crystalline Mo3HfC4 on amorphous ZrO2, interfacial oxygen 2 nm⁻² by DFT (r2SCAN) (remark: a learned potential made the glass) -> vacuum work function of the separated metal slab 4.961 eV, unrelaxed work of adhesion 3.388 J/m2